Simulation summary

* BaLa3Sr4Zn2 [No. 38]: PBEsol volume of the unit cell 781.2 Å³, number of formula units Z 2
* CdMg4S2Se3 [No. 160]: PBEsol volume of the conventional unit cell (hexagonal axes) 752.4 Å³, number of formula units Z 3, volume per atom 25.08 Å³
* Fe2Co3Pd3 [R-3m]: SevenNet-0 (machine-learned potential) unit cell volume (hexagonal axes, 24 atoms) 313.2 Å³
* Sr3GaVO7 [No. 107]: PBE+U volume of the conventional unit cell (Z = 2) 316.3 Å³
* K2NaAgO2 [P-4m2]: r²SCAN+D3(BJ)-ATM volume of the unit cell 98.67 Å³, number of formula units Z 1
* WMo2 [No. 69]: EAM (force field) conventional cell volume 189.1 Å³, number of atoms in the cell 12
* BaAl2Si2 [No. 139]: r²SCAN unit cell volume (10 atoms) 230.2 Å³
* LaRhTl2 [No. 63]: r²SCAN unit cell volume (16 atoms) 390.2 Å³, volume per atom 24.39 Å³
* Li2CdSiS2Te2 [No. 42]: PBEsol unit cell volume (Z = 4) 784.2 Å³
* In5Ga3Te2Se6 [No. 8]: HSE06+D3 volume of the conventional unit cell (32 atoms) 956.0 Å³
* TlMgSbBr6 [No. 149]: SevenNet-0 (machine-learned potential) volume of the conventional unit cell 329.0 Å³, number of atoms in the cell 9, volume per atom 36.56 Å³
* NaMoTl2F6 [Fm-3m]: SevenNet-0 (machine-learned potential) volume of the conventional unit cell 691.0 Å³, number of atoms in the cell 40, volume per atom 17.28 Å³
* LiNiCuGa [No. 216]: r²SCAN volume of the unit cell (16 atoms) 187.4 Å³
* InGaAlP3 [C2221]: PBEsol unit cell volume (Z = 4) 525.1 Å³
* ZnIn2Te3Se [No. 8]: PBE+D3(BJ) volume of the conventional unit cell (Z = 2) 450.5 Å³, volume per atom 32.18 Å³
* Cu4Pd3In3Sn2 [Cm]: PBEsol conventional cell volume (24 atoms) 442.1 Å³
* Ga3N2P [No. 186]: AM05 conventional cell volume 170.7 Å³, number of formula units Z 2
* NiIr3Si2 [No. 11]: r²SCAN cell volume 153.8 Å³, number of formula units Z 2
* LaFe2Si2 [No. 139]: PET-MAD-S 1.6 (machine-learned potential) conventional cell volume (Z = 2) 164.8 Å³
* Y4Ru3Pt [No. 123]: r²SCAN unit cell volume 158.8 Å³, number of atoms in the cell 8
* SnGeS2 [P4/mmm]: LDA volume of the conventional unit cell 85.08 Å³, number of formula units Z 1
* Ag8OF3 [P-3m1]: SevenNet-l3i5 (machine-learned potential) unit cell volume 186.1 Å³, number of formula units Z 1, volume per atom 15.51 Å³
* BiTaO4 [No. 30]: r²SCAN unit-cell volume 164.6 Å³, number of formula units Z 2
* ScB3N4 [No. 6]: rev-vdW-DF2 conventional cell volume (Z = 1) 65.46 Å³
* LuRuCdH6 [No. 216]: r²SCAN cell volume (36 atoms) 324.0 Å³, volume per atom 9.000 Å³
* Sr3Ru8O16 [No. 2]: r²SCAN conventional cell volume (Z = 1) 364.5 Å³
* KAgSe [Cmcm]: HSE06 unit cell volume 366.2 Å³, number of atoms in the cell 12
* Cu2PtSi [No. 1]: r²SCAN unit-cell volume 255.2 Å³, number of atoms in the cell 20, volume per atom 12.76 Å³
* Zr2SiGeO8 [No. 119]: PBEsol unit cell volume (24 atoms) 271.8 Å³
* B2Se2ClF [No. 38]: rVV10 cell volume 547.3 Å³, number of formula units Z 4, volume per atom 22.80 Å³
* TiMnRhGe [No. 216]: PET-OMat-S (machine-learned potential) cell volume V (16 atoms) 214.2 Å³, volume per atom 13.39 Å³
* Ba6SSe3Te2 [No. 12]: r²SCAN volume of the unit cell (Z = 2) 924.5 Å³, volume per atom 38.52 Å³